formula	space group	functional	result
Na2Np2O7	C2/m	r2SCAN+U	minimum neptunium–oxygen bond distance d_min 1.81 Å; minimum sodium–oxygen bond distance d_min 2.32 Å
Sc3Rh2Pd	P4/mmm	r2SCAN	minimum scandium–rhodium bond distance d_min 2.77 Å; minimum scandium–palladium bond distance d_min 2.84 Å
Nb5GaGe2	I4/mcm	r2SCAN	minimum Ga–Ga interatomic distance 2.56 Å; minimum Nb–Nb interatomic distance 2.56 Å; minimum niobium–germanium bond distance d_min 2.70 Å
Mo5CrGa2	P-4m2	r2SCAN	minimum molybdenum–chromium bond distance d_min 2.43 Å; minimum Mo–Mo interatomic distance 2.45 Å; minimum molybdenum–gallium bond distance d_min 2.70 Å
Zr2GaTe	Cmcm	r2SCAN+rVV10	minimum Ga–Ga interatomic distance 2.48 Å; minimum zirconium–gallium bond distance d_min 2.74 Å; minimum zirconium–tellurium bond distance d_min 2.93 Å
KCaNpCl6	P-31c	r2SCAN+U	minimum calcium–chlorine bond distance d_min 2.74 Å; minimum neptunium–chlorine bond distance d_min 2.77 Å; minimum potassium–chlorine bond distance d_min 3.17 Å
MgRh3B	Amm2	r2SCAN	minimum rhodium–boron bond distance d_min 1.97 Å; minimum magnesium–boron bond distance d_min 2.41 Å
K2Zn3AlF12	R-3m	r2SCAN	minimum aluminum–fluorine bond distance d_min 1.80 Å; minimum zinc–fluorine bond distance d_min 1.95 Å; minimum potassium–fluorine bond distance d_min 2.87 Å
Y4In3Te8	C2/m	r2SCAN+rVV10	minimum yttrium–tellurium bond distance d_min 3.04 Å; minimum indium–tellurium bond distance d_min 3.12 Å
Ca3CoIrO6	C2/c	r2SCAN+U	minimum iridium–oxygen bond distance d_min 1.99 Å; minimum cobalt–oxygen bond distance d_min 2.07 Å; minimum calcium–oxygen bond distance d_min 2.31 Å
BaMnPoO6	P312	r2SCAN	minimum manganese–oxygen bond distance d_min 1.91 Å; minimum polonium–oxygen bond distance d_min 2.05 Å; minimum barium–oxygen bond distance d_min 2.70 Å
Mg2NbN3	C2/c	r2SCAN	minimum niobium–nitrogen bond distance d_min 1.91 Å; minimum magnesium–nitrogen bond distance d_min 2.10 Å